DFT results

Within r2SCAN, monoclinic Ca2 Ge2 Si1 (space group C2/m) is found to have a wavelength of the dip in R(λ) of 570 nm and a reflectivity at the bottom of the spectral dip of 40 %. Within PET-OMat-S (machine-learned potential), rhombohedral Ga3 Gd1 O6 (space group R3) (remark: without LO-TO splitting) is found to have a highest-frequency Γ mode without LO–TO splitting of 632 1/cm. Within r2SCAN, orthorhombic Ag2 As3 Sr3 (space group Immm) is found to have a total magnetic moment per atom of 0.00 Bohr magnetons per atom. Within HSE06+D3, monoclinic ordered Hf0.5Zr0.5SSe (space group Cm) (uniaxial strain ε = +2% along [010]) is found to have a theoretical VBM–CBM gap of 1.36 eV. tetragonal O2 Sr1 (space group I4/mmm) was studied in r2SCAN, where its optical permittivity ε_opt equals 3.10, its vibrational part of the static dielectric constant equals 9.17, its refractive index equals 1.76, its optical anisotropy Δn equals 0.082, its normal-incidence reflectance below the band gap equals 0.076 and its electronic polarizability equals 4.11 Å³ per formula unit. hexagonal Ba3 In2 Sr3 Zn1 (space group P-62m) was studied in r2SCAN, where its dNN(Ba–Zn) equals 3.37 angstrom, its dNN(Ba–In) equals 3.70 angstrom and its dNN(Sr–In) equals 3.74 angstrom. tetragonal B1 Cu1 O2 (space group I-42d) (temperature: 300) was studied in HSE06, where its lattice thermal conductivity along the c axis at 300 K (BTE, HSE06) equals 9.31 W/m-K. Within r2SCAN+rVV10, C12H12ClCuN4O4S4 (space group P-1) is found to have a ⟨V_Bader⟩(Cl) of 5.3 Å3. tetragonal Ga2 Ir1 Mn2 Ni3 (space group P-4m2) was studied in PBEsol (remark: doubtful: it relaxed to a cell whose proportions differ from the given one's by over 8%), where its density of states within about 0.2 eV of the Fermi energy equals 0.560 states/eV per atom, its spin polarisation of the electronic states near the Fermi level equals 16.09 % and its highest spin moment of any atom equals 3.138 Bohr magnetons. rhombohedral Cr8 Cu3 S16 Sn1 (space group R3m) (at 300 kelvin) was studied in r2SCAN, where its median phonon mean free path for heat conduction equals 130 nm, its median speed of heat-carrying phonons equals 3.0 km s⁻¹ and its median lifetime of heat-carrying phonons equals 38 ps. hexagonal F6 H8 Mn1 N2 (space group P63mc) was studied in HSE06, where its theoretical VBM–CBM gap equals 5.70 eV. monoclinic B2 O5 Sr1 Zn1 (space group C2) was studied in r2SCAN + spin-orbit coupling, where its r2SCAN-calculated gap including spin-orbit effects equals 4.25 eV. Within r2SCAN, ScSi4B18C (space group C2/m) is found to have a stiffness coefficient c46 of 8.1 GPa. La2AuAg3 (space group Pmm2) was studied in PET-OMat-S (machine-learned potential), where its volume per atom equals 24.9 Å^3/atom. Within r2SCAN, tetragonal Au3 Pd4 V1 (space group I4/mmm) is found to have an electronic density of states N(EF) with SO coupling of 0.46 per eV per atom. The (110) surface plane of tetragonal B1 Mg3 N3 (space group P4/mmm) (film thickness 6.5 Å) was studied in TPSS, where its VBM depth below vacuum equals 3.84 eV. orthorhombic Bi1 P1 Sn4 Te4 (space group Pnma) was studied in r2SCAN, where its total magnetic moment per atom equals 0.00 Bohr magnetons per atom. B1 GdAs was studied in PBE0 (remark: in its own antiferromagnetic order), where its total magnetic moment per atom equals 0.00 Bohr magnetons per atom. cubic In1 Ir1 Pd1 Zn1 (space group F-43m) was studied in r2SCAN, where its dNN(Ir–In) equals 2.72 angstrom and its dNN(Pd–Zn) equals 2.72 angstrom. trigonal Al1 C1 Cr1 Mn1 (space group P-3m1) was studied in r2SCAN, where its free-carrier plasma energy without interband screening equals 3.03 eV, its minimum unscreened ħω_p over polarizations equals 1.03 eV, its lowest plasmon energy equals 14.22 eV, its solar absorptance αs (opaque) equals 49 %, its visible light transmittance of a 10 nm film equals 23 % and its width of the photon-energy range with hyperbolic dispersion equals 0.11 eV. tetragonal Co2 Ge1 Si1 Y1 (space group I4mm) was studied in r2SCAN (remark: metallic, and in good metals electrons carry most of the heat), where its K/G equals 1.54, its longitudinal sound velocity equals 6.37 km s⁻¹, its transverse wave speed cT equals 3.76 km s⁻¹, its mean sound velocity vm equals 4.16 km s⁻¹, its TD equals 503 K and its κL,min equals 1.3 W/m-K. Cs3I2Cl (space group P-3m1) was studied in r2SCAN + spin-orbit coupling, where its spin splitting ΔEVB equals 0.00 meV, its valence-band spin-splitting strength αv equals 0.00 eV Å, its conduction-band spin splitting Δc equals 0.00 meV and its conduction-band spin-splitting constant α equals 0.00 eV Å. Holes in LiInSi2O6 (space group C2/c) was studied in HSE06 + spin-orbit coupling, where its S at carrier concentration 1e+18 cm⁻³ and T = 300 K equals 727 uV/K, its S at carrier concentration 1e+19 cm⁻³ and T = 300 K equals 529 uV/K, its S at carrier concentration 1e+20 cm⁻³ and T = 300 K equals 332 uV/K and its S at carrier concentration 1e+21 cm⁻³ and T = 300 K equals 144 uV/K. Within r2SCAN+U+rVV10, tetragonal Br1 Cl5 Mn1 Rb2 (space group I4mm) is found to have a total magnetic moment per atom of 0.00 Bohr magnetons per atom.